Calculated properties

Calculations on Mg3Zn2CdTe6 in P31m with DFT (PBEsol) yield a unit cell volume (Z = 1) of 379.8 Å³.
Calculations on Sc$_{7}$HfO$_{4}$N$_{4}$ in P4/mmm, #123 with DFT (PBEsol) yield a volume of the conventional unit cell of 175.0 Å³ and a number of atoms in the cell of 16.